Simulation summary

LiIn [Pm-3m] | DFT-PBEsol | volume of the unit cell (2 atoms) 37.57 Å³
Mn2HgSeTe2 [Cm, #8] | DFT-PBEsol (remark: not the ground state) | volume of the unit cell (Z = 2) 352.6 Å³
Sc3AlO (scandium aluminum oxide) [Pm-3m, #221] | DFT-r2SCAN | conventional cell volume 83.50 Å³ | number of atoms in the cell 5 | volume per atom 16.70 Å³
GaAl2As3 (gallium aluminum arsenide) [P3m1, #156] | PBEsol+D3(BJ) | volume of the unit cell (6 atoms) 134.2 Å³
Li5BO4 [Pbca, #61] | DFT-r2SCAN | unit cell volume (80 atoms) 621.6 Å³
NbVB2 [Amm2] | DFT-PBEsol | unit-cell volume (8 atoms) 80.80 Å³ | volume per atom 10.10 Å³
In2Cd3SnO8 (indium cadmium tin oxide) [Cm, #8] | DFT-r2SCAN | volume of the unit cell (28 atoms) 402.1 Å³
Pd5InSe (palladium indium selenide) [P4/mmm, #123] | DFT-r2SCAN | volume of the unit cell 115.8 Å³ | number of formula units Z 1
Nb3Se2 (niobium selenide) [P-3m1, #164] | r2SCAN+D4 | unit cell volume 103.0 Å³ | number of atoms in the cell 5
Sn2SiGe2 [R3m, #160] | GFN1-xTB (tight binding) | cell volume (hexagonal axes) 818.7 Å³ | number of atoms in the cell 30
ScAsSe [P4/nmm, #129] | DFT-r2SCAN | cell volume 117.5 Å³ | number of formula units Z 2
Mn-Cu-In-Al compound MnCuInAl [P4mm, #99] | PET-OMat-S (machine-learned potential) | cell volume 60.64 Å³ | number of atoms in the cell 4
Ce-Ni-Cu compound CeNi4Cu [P-6m2, #187] | DFT-r2SCAN | unit-cell volume 81.72 Å³ | number of atoms in the cell 6
Fe-Pd-Ni compound FePdNi3 [P-1, #2] | DFT-r2SCAN | cell volume V (10 atoms) 117.9 Å³ | volume per atom 11.79 Å³
Ta-Nb-Pd compound TaNbPd4 [Pmmm, #47] | DFT-r2SCAN | unit cell volume (6 atoms) 93.36 Å³ | volume per atom 15.56 Å³
BiSc6AlN8 (bismuth scandium aluminum nitride) [Pmm2, #25] | MACE-MPA-0 (machine-learned potential) | cell volume 188.6 Å³ | number of atoms in the cell 16
Ba-Zr-Cu compound BaZrCu [P4/nmm, #129] | DFT-r2SCAN | unit cell volume (6 atoms) 165.9 Å³ | volume per atom 27.66 Å³
Cd2Zn5STe6 [R3m, #160] | PET-OMat-S (machine-learned potential) | unit cell volume (hexagonal axes) 1261 Å³ | number of formula units Z 3 | volume per atom 30.02 Å³
Pb2SnHg2S5 (lead tin mercury sulfide) [R3m, #160] | DFT-PBEsol | unit cell volume (hexagonal axes) 689.9 Å³ | number of formula units Z 3 | volume per atom 23.00 Å³
Sn3Cu2Ag [R-3c] | DFT-PBEsol | volume of the unit cell (hexagonal axes, Z = 6) 710.6 Å³
Ba2CaCoFe2F14 [C2/c] | r2SCAN+U | unit cell volume 1090 Å³ | number of atoms in the cell 80
CaRu2BGe2 [P4/mmm] | DFT-r2SCAN | cell volume (Z = 1) 94.72 Å³
L12-ordered AgCu3 | r2SCAN+SOC | unit cell volume 51.73 Å³ | number of atoms in the cell 4 | volume per atom 12.93 Å³
Nb-Ag compound NbAg [Pmma, #51] | DFT-PBEsol | volume of the conventional unit cell (4 atoms) 67.49 Å³ | volume per atom 16.87 Å³
Gd3NbO7 [Cmcm] | DFT-r2SCAN | unit-cell volume (44 atoms) 600.6 Å³
Pt7Sn [Fm-3m] | GFN1-xTB (tight binding) | cell volume 532.9 Å³ | number of atoms in the cell 32
K2Au2SeS [Pmc21, #26] | PET-MAD-S 1.6 (machine-learned potential) | unit cell volume 386.3 Å³ | number of formula units Z 2
Co3Pd3Ni2 [Pmm2] | DFT-PBEsol | volume of the conventional unit cell (8 atoms) 96.85 Å³
Rh | DFT-PBE | cell volume (4 atoms) 56.57 Å³ | volume per atom 14.14 Å³
Cs3In2Br9 (cesium indium bromide) [P63/mmc, #194] | r2SCAN+rVV10 | cell volume 973.0 Å³ | number of formula units Z 2
Si4N5 [C2/m, #12] | DFT-PBEsol | unit cell volume 1660 Å³ | number of formula units Z 16
LuMn6Sn4Ge2 (lutetium manganese tin germanide) [P6/mmm, #191] | PET-OMat-S (machine-learned potential) | volume of the conventional unit cell 213.5 Å³ | number of atoms in the cell 13